Compound; Space group; Functional; Volume of the conventional unit cell [Å³]; Number of formula units Z; Volume per atom [Å³]
Gd2WO6; P2_12_12_1; r2SCAN meta-GGA; 484.2; 4; 13.45